Calculated properties

crystal & symmetry & system & method & result \\
\hline
YInGaN3 & - & (100) film, about 11 Å thick (on the ordered crystal's own axes), with As for the outermost N & r2SCAN meta-GGA & electronic DOS in a window of about ±0.2 eV centered on the Fermi energy 0.074 states/eV per atom \\
rhombohedral ScSiTe$_{3}$ & #148 & temperature: 300 & derived from AMSET without the carriers' screening of phonons (r2SCAN's bands fitted to HSE06's, with spin-orbit coupling), and from the phonons' Boltzmann equation (r2SCAN+rVV10) & n-type zT_max at 600 K with κ$_{lat}$ extrapolated from 300 K 0.43 \\